Simulation summary

Task: estimate the r²SCAN with spin–orbit coupling result for electrons in LuPdAs (P-62m) (remark: The undoped crystal's own electrons and holes change the coefficient by 10 μV/K or more up to 10²⁰ per cm³ at 300 K, up to 10²¹ at 600 K and up to 10²¹ at 900 K, and the second set's often at heavier doping and lower temperature too. Those values hang on the overlap, and on giving electrons and holes the same relaxation time. r2SCAN can close a real gap. HSE06 gives these bands no gap).
Answer: max. power factor/τ (T = 300 K) 2.7 ×10¹⁰ W/(m K² s), max. power factor/τ (T = 600 K) 10 ×10¹⁰ W/(m K² s) and max. power factor/τ (T = 900 K) 14 ×10¹⁰ W/(m K² s)

Q: What does DFT (r2SCAN) give for Rb2PdC2 (P-3m1)?
A: The G-modulus is 14.3 GPa, the modulus of elasticity is 37.6 GPa, the Poisson ratio is 0.32, the calculated density is 3.78 g cm⁻³, the K is 26.2 GPa and the AU is 12.

Task: estimate the DFT (r2SCAN) result for Ca4Ni2Zn3 (C2/m).
Answer: C46 -10.7 GPa

Task: estimate the r²SCAN+U+rVV10 result for CoBr2·4H2O (P21/c).
Answer: ΔHf -1.0 eV atom⁻¹

Task: estimate the DFT (r2SCAN) result for YAlCO (P63mc).
Answer: conduction-band effective mass 0.50 m₀

Task: estimate the r²SCAN+rVV10 result for K4HfTe4 (P42/nmc).
Answer: average Bader volume of K 24.3 Å3, average Bader volume of Hf 17.2 Å3 and average Bader volume of Te 63.4 Å3

Task: estimate the DFT (r2SCAN) result for Y2MgIr2 (Immm).
Answer: Im ε_inter at ħω = 3 eV 15 and Im ε_inter at ħω = 5 eV 6.4

Q: What does hybrid DFT (HSE06) give for CaIrBO5 (P-1)?
A: The calculated Eg (direct) is 1.18 eV.

Task: estimate the r²SCAN+rVV10 with HSE06 band edges result for the AlF3(11−20) (rhombohedral trifluoride type)/Au(111) interface.
Answer: Schottky barrier to the conduction band 2.16 eV

Task: estimate the DFT (r2SCAN) result for AgNiSbS3 (P212121).
Answer: energy above the hull (EAH) 33 meV/atom, cohesive energy per atom 3.46 eV atom⁻¹, calculated density 5.00 g cm⁻³ and spin-orbit-corrected formation energy per atom -0.301 eV atom⁻¹

Task: estimate the DFT (r2SCAN) result for BaMg2V2O8 (I41/acd) (evaluated at temperature T = 600 K).
Answer: 100 × F_cubic/F_harmonic at classical thermal displacements 21, 4ph percentage of the scattering rate of heat-carrying modes 10 and off-diagonal contribution to lattice thermal conductivity in percent 45

Q: What does r²SCAN+rVV10 give for GaRhSe3 (Pnma)?
A: The Ga 4s PDOS per atom integrated over occupied states is 1.1, the gallium 4s band centre (filled states only, valence band top at zero) is -7.14 eV, the Ga 4p PDOS per atom integrated over occupied states is 1.7, the Rh 4d PDOS per atom integrated over occupied states is 8.0, the rhodium 4d band centre (filled states only, valence band top at zero) is -2.25 eV and the Se 4p PDOS per atom integrated over occupied states is 4.3.

Q: What does DFT (r2SCAN) give for HfGa3/AlN(0001)?
A: The energy per unit interface area is 1.69 J/m².

Q: What does r²SCAN+rVV10 give for NH4HCO3 (Pccn)?
A: The conduction-band effective mass is 0.66 m₀.

Q: What does DFT (r2SCAN) give for the (10-11) surface of NiAs-type CrSb (P63/mmc) (ending in half a plane of Cr over Sb)?
A: The site-projected magnetic moment of the outermost Cr atoms is 3.76 Bohr magnetons.

Q: What does hybrid DFT (HSE06) give for InYAuAg (F-43m)?
A: The N(E) within ~0.2 eV of EF is 0.280 states/eV per atom.

Q: What does r²SCAN+U give for Cr2VO5 (I41/amd) (evaluated at temperature T = 600 K)?
A: The median mean free path of heat-carrying phonons is 12 nm, the median speed of heat-carrying phonons is 3.9 km s⁻¹ and the κ-weighted median phonon relaxation time is 3.2 ps.

Task: estimate the hybrid DFT (HSE06) result for the N_Mo defect in layered hexagonal MgMoN2.
Answer: (0/-1) charge transition level above the VBM 0.06 eV, (0/-1) charge transition level below the CBM 1.18 eV, (-1/-2) charge transition level above the VBM 0.90 eV and (-1/-2) charge transition level below the CBM 0.34 eV

Task: estimate the r²SCAN+rVV10 result for monolayer BiOCl on HfN(100).
Answer: unrelaxed W_sep 1.07 J/m², interfacial spacing 2.70 Å, contact work function 2.25 eV and vacuum level shift on adding the 2D layer 1.65 eV

Task: estimate the r²SCAN+D3(BJ)-ATM+SOC result for Al substituting for Zn (next to 4 Ca and 4 Sr) in SrCa3Zn2 (P4mm) (1 in 8).
Answer: N(E) within ~0.4 eV of EF 0.755 states/eV per atom

Task: estimate the hybrid DFT (HSE06) result for the (Lu_Hf + Si_Hf) complex in monoclinic HfO2 (remark: some electrons of Lu_Hf–Si_Hf(-2) may be the host's own).
Answer: (-1/-2) charge transition level above the VBM 4.97 eV and (-1/-2) charge transition level below the CBM 0.71 eV

Task: estimate the DFT (r2SCAN) result for Cd2ZnSeTeS (Cc).
Answer: conduction-band effective mass 0.12 m₀

Task: estimate the DFT (r2SCAN) result for AgNO3 (Pbca).
Answer: conduction-band effective mass 1.60 m₀

Q: What does r²SCAN+SOC give for HfAuCu4 (F-43m) (-1% isotropic strain within the (001) plane)?
A: The calculated band-gap energy is 0.0 eV.